First-principles data

PtMnTeO6 (#163) was studied in r²SCAN+U, where its bulk modulus equals 134 GPa.

Ti5Te (#65) was studied in r²SCAN, where its bulk modulus equals 115 GPa.

Within GGA-PBEsol, GaInCd3O6 (#160) is found to have a bulk modulus of 131 GPa.

Within GGA-PBEsol, Ir2CuAl (P4/mmm) is found to have a bulk modulus of 258 GPa.

Within r²SCAN, Ni2Zr5Th (#11) is found to have a bulk modulus of 98 GPa.

Within r²SCAN+rVV10, Rb3BiSe3 (P213) is found to have a bulk modulus of 14 GPa.

ZnSiN2 (zinc silicon nitride) (#160) was studied in rev-vdW-DF2, where its bulk modulus equals 175 GPa.

Within PET-OMat-S (machine-learned potential), Cu5Rh (#12) is found to have a bulk modulus of 156 GPa.

Within r²SCAN, Al4AgMgBa2 (#12) is found to have a bulk modulus of 40 GPa.

VAg2O3F (#14) was studied in r²SCAN, where its bulk modulus equals 77 GPa.

Within r²SCAN, Sr2BaTeO6 (#14) is found to have a bulk modulus of 98 GPa.

Within r²SCAN, NiFe2P (#82) is found to have a bulk modulus of 180 GPa.